Simulation summary

r2SCAN run on MgRhSn3 (C2/m) finished: Fermi-level DOS including spin-orbit effects = 0.31 per eV per atom
r2SCAN run on Hf2Pd5Pt5 (C2/m, no. 12) finished: Fermi-level DOS including spin-orbit effects = 0.63 per eV per atom
r2SCAN+U+rVV10 run on CsZn2MnI8 (R-3) finished: Fermi-level DOS including spin-orbit effects = 0.86 per eV per atom
r2SCAN run on Pd6InSb2 (P-62m) finished: Fermi-level DOS including spin-orbit effects = 0.19 per eV per atom
r2SCAN run on La2Au4Zn3Al (P-4m2) finished: Fermi-level DOS including spin-orbit effects = 0.64 per eV per atom
r2SCAN run on Ge4LaPt2Y (Immm, no. 71) finished: Fermi-level DOS including spin-orbit effects = 0.30 per eV per atom
r2SCAN run on Au6InSb (P4/mmm) finished: Fermi-level DOS including spin-orbit effects = 0.36 per eV per atom
r2SCAN run on In2PPt8 (P4/mmm, no. 123) finished: Fermi-level DOS including spin-orbit effects = 0.38 per eV per atom
r2SCAN+rVV10 run on Pu2SbTe (P4/mmm, no. 123) finished: Fermi-level DOS including spin-orbit effects = 2.35 per eV per atom
r2SCAN run on Co4HfZr (F-43m, no. 216) finished: Fermi-level DOS including spin-orbit effects = 0.53 per eV per atom, E_coh (SOC) = 5.27 eV atom⁻¹
r2SCAN run on In8Bi (I4/mmm) finished: Fermi-level DOS including spin-orbit effects = 0.48 per eV per atom
r2SCAN run on CuAu5Ge (C2/c) finished: Fermi-level DOS including spin-orbit effects = 0.31 per eV per atom
r2SCAN run on BSb6Ti10 (P-31m, no. 162) finished: Fermi-level DOS including spin-orbit effects = 0.67 per eV per atom
r2SCAN run on PtSi3Y3 (C2/m, no. 12) finished: Fermi-level DOS including spin-orbit effects = 0.53 per eV per atom, E_coh (SOC) = 5.53 eV atom⁻¹
r2SCAN run on Mn5Ta6V (Cmmm, no. 65) finished: Fermi-level DOS including spin-orbit effects = 0.41 per eV per atom, E_coh (SOC) = 5.59 eV atom⁻¹
r2SCAN+rVV10 run on Bi4RhTe (C2/c, no. 15) finished: Fermi-level DOS including spin-orbit effects = 0.47 per eV per atom
r2SCAN run on Cu8In3Sn (R3m) finished: Fermi-level DOS including spin-orbit effects = 0.19 per eV per atom
r2SCAN+rVV10 run on SrSnSe2 (P4/mmm) finished: Fermi-level DOS including spin-orbit effects = 0.001 per eV per atom
r2SCAN+rVV10 run on Ni2Se3Sn (R-3m, no. 166) finished: Fermi-level DOS including spin-orbit effects = 0.42 per eV per atom
r2SCAN run on GaPt4Sr2Zn3 (P-4m2, no. 115) finished: Fermi-level DOS including spin-orbit effects = 0.38 per eV per atom
r2SCAN run on Hf2Ir5Si3 (Cmc21, no. 36) finished: Fermi-level DOS including spin-orbit effects = 0.33 per eV per atom, E_coh (SOC) = 6.70 eV atom⁻¹
r2SCAN+rVV10 run on Al2Cu5Te7 (C2, no. 5) finished: Fermi-level DOS including spin-orbit effects = 0.49 per eV per atom
r2SCAN run on Au4CoZn5 (P4/mmm, no. 123) finished: Fermi-level DOS including spin-orbit effects = 0.21 per eV per atom
r2SCAN run on MgO8Ru2Tl (C2/m, no. 12) finished: Fermi-level DOS including spin-orbit effects = 0.30 per eV per atom
r2SCAN run on Zr6Co2Ir (Immm) finished: Fermi-level DOS including spin-orbit effects = 0.87 per eV per atom, E_coh (SOC) = 5.81 eV atom⁻¹
r2SCAN+rVV10 run on NbS4Se2Ta2 (Cm, no. 8) finished: Fermi-level DOS including spin-orbit effects = 0.28 per eV per atom
r2SCAN run on Sc3Sn4 (Cmcm, no. 63) finished: Fermi-level DOS including spin-orbit effects = 0.40 per eV per atom
r2SCAN run on CaPt2Sr2 (P4/mbm, no. 127) finished: Fermi-level DOS including spin-orbit effects = 0.22 per eV per atom
r2SCAN run on HfTi2Zn3 (P4/mmm, no. 123) finished: Fermi-level DOS including spin-orbit effects = 0.24 per eV per atom, E_coh (SOC) = 3.52 eV atom⁻¹
r2SCAN run on CrNb3W4 (P4/mmm, no. 123) finished: Fermi-level DOS including spin-orbit effects = 0.46 per eV per atom, E_coh (SOC) = 6.56 eV atom⁻¹
r2SCAN run on Nb5Ta2W (I4/mmm, no. 139) finished: Fermi-level DOS including spin-orbit effects = 1.21 per eV per atom, E_coh (SOC) = 6.81 eV atom⁻¹
r2SCAN run on MnPd4Sn (C2/m, no. 12) finished: Fermi-level DOS including spin-orbit effects = 0.34 per eV per atom